Simulation summary

Q: What does DFT-HSE06 give for In3AlSb3As (space group Pmm2, no. 25)?
A: The unit cell volume is 253.4 Å³ and the number of atoms in the cell is 8.

Q: What does DFT-PBE give for MnF2 (space group I4/mcm, no. 140)?
A: The unit cell volume is 289.4 Å³, the number of atoms in the cell is 24 and the volume per atom is 12.06 Å³.

Q: What does HSE06+D3(BJ) give for Nb2HgCl6 (space group C2/m, no. 12)?
A: The unit cell volume (18 atoms) is 406.5 Å³ and the volume per atom is 22.58 Å³.

Q: What does r2SCAN+SOC give for BaAsF (space group Cmcm)?
A: The cell volume is 288.1 Å³, the number of atoms in the cell is 12 and the volume per atom is 24.01 Å³.

Q: What does PET-MAD-S 1.6 (machine-learned potential) give for Pb2ZrTiN4 (space group P4mm, no. 99)?
A: The unit cell volume is 122.4 Å³, the number of formula units Z is 1 and the volume per atom is 15.30 Å³.

Q: What does DFT-PBE give for cubic CrN (remark: not the ground state)?
A: The cell volume V (8 atoms) is 71.31 Å³ and the volume per atom is 8.914 Å³.

Q: What does r2SCAN+rVV10 give for Sr2Mn2Sb2O (space group P63/mmc)?
A: The unit-cell volume is 345.4 Å³, the number of formula units Z is 2 and the volume per atom is 24.67 Å³.

Q: What does DFT-PBEsol give for AgCu2PS4 (space group I-42m)?
A: The volume of the unit cell (16 atoms) is 286.5 Å³.

Q: What does CHGNet 0.3.0+D3(BJ) (machine-learned potential) give for BaSrZr2O6 (space group Imm2, no. 44)?
A: The volume of the unit cell is 292.7 Å³ and the number of formula units Z is 2.

Task: estimate the AM05 result for cubic perovskite SrTiO3.
Answer: volume of the unit cell (Z = 1) 59.33 Å³

Task: estimate the MACE-MPA-0 (machine-learned potential) result for AlI3O9 (space group P6_3, no. 173).
Answer: unit cell volume 389.2 Å³ and number of formula units Z 2

Task: estimate the DFT-r2SCAN result for HfZrSn (space group I4mm, no. 107).
Answer: unit-cell volume 132.5 Å³ and number of formula units Z 2

Task: estimate the r2SCAN+rVV10 result for Na2Li2Cu4S5 (space group I-4m2).
Answer: unit-cell volume (26 atoms) 428.0 Å³ and volume per atom 16.46 Å³

Q: What does DFT-r2SCAN give for BeVO2(AsO4) (space group Cc, no. 9)?
A: The cell volume V is 469.4 Å³ and the number of formula units Z is 4.

Q: What does SevenNet-l3i5 (machine-learned potential) give for Rb2KZrOF5 (space group I4mm, no. 107)?
A: The unit-cell volume is 405.9 Å³ and the number of atoms in the cell is 20.

Q: What does DFT-r2SCAN give for RbGdSe2 (space group R-3m, no. 166)?
A: The conventional cell volume (hexagonal axes) is 376.6 Å³ and the number of formula units Z is 3.

Q: What does DFT-r2SCAN give for Y2Ir2Cu (space group C2/c, no. 15)?
A: The unit cell volume is 391.2 Å³ and the number of atoms in the cell is 20.

Task: estimate the rigid-ion Morse (force field) result for ZrO2 (space group P42/nmc) (remark: doubtful).
Answer: unit cell volume 66.04 Å³ and number of formula units Z 2

Task: estimate the DFT-HSE06 result for β-Ga2O3 (space group C2/m).
Answer: unit cell volume 210.6 Å³ and number of atoms in the cell 20

Task: estimate the DFT-r2SCAN result for Pb2CGe (space group P-4m2).
Answer: unit cell volume 101.1 Å³ and number of atoms in the cell 4

Q: What does MACE-MPA-0 (machine-learned potential) give for K2PbSn2Se4 (space group C2/m, no. 12)?
A: The cell volume is 586.8 Å³, the number of atoms in the cell is 18 and the volume per atom is 32.60 Å³.

Q: What does DFT-r2SCAN give for SrHf2O5 (space group Amm2)?
A: The cell volume is 219.4 Å³ and the number of formula units Z is 2.

Task: estimate the SCAN result for L12 Pt3In (space group Pm-3m, no. 221).
Answer: unit-cell volume 62.97 Å³, number of formula units Z 1 and volume per atom 15.74 Å³

Task: estimate the SevenNet-0 (machine-learned potential) result for Mg2Bi (space group P6/mmm, no. 191) (remark: doubtful: it relaxed to a cell whose proportions differ from the given one's by over 8%).
Answer: cell volume (3 atoms) 79.20 Å³

Task: estimate the DFT-r2SCAN result for full-Heusler Co2MnAl.
Answer: conventional cell volume (16 atoms) 181.4 Å³ and volume per atom 11.34 Å³

Q: What does MACE-MPA-0 (machine-learned potential) give for Al2NiAg (space group R3m, no. 160)?
A: The cell volume (hexagonal axes) is 180.6 Å³ and the number of atoms in the cell is 12.

Task: estimate the MACE-MPA-0 (machine-learned potential) result for LiAg7O4 (space group C2/m, no. 12).
Answer: unit cell volume 431.1 Å³ and number of atoms in the cell 24

Q: What does DFT-r2SCAN give for Li2NbO3 (space group C2/m, no. 12)?
A: The cell volume V (Z = 4) is 228.9 Å³.

Q: What does DFT-PBE give for Li2BaZnAs2 (space group C2/m, no. 12)?
A: The cell volume (Z = 4) is 531.8 Å³ and the volume per atom is 22.16 Å³.

Q: What does DFT-r2SCAN give for MgMnSe2 (space group R-3m, no. 166)?
A: The unit cell volume (hexagonal axes, Z = 3) is 244.8 Å³.

Q: What does rVV10 give for Ge3S2Se4 (space group P-3m1, no. 164)?
A: The unit-cell volume is 203.9 Å³ and the number of atoms in the cell is 9.

Q: What does MACE-MPA-0 (machine-learned potential) give for SrAlGa5 (space group P4mm, no. 99)?
A: The conventional cell volume is 151.5 Å³, the number of formula units Z is 1 and the volume per atom is 21.65 Å³.